Cs3SrSn2Br9 (P-3m1, No. 164) by r2SCAN+rVV10 => volume 39.8 Å³ per atom
Cu2ZnSi0.875Sn0.125S4 (Pmn2_1, No. 31), random mixed crystal by DFT (r2SCAN) => volume 18.1 Å³ per atom